Computed values

MS2 gives AlLiO2 (I-42d) a unit cell volume of 160.4 Å³ and a number of formula units Z of 4.

MACE-MPA-0 (machine-learned potential) predicts that CoFe3Mn2Ni4 (P4mm) has a unit-cell volume (10 atoms) of 114.7 Å³.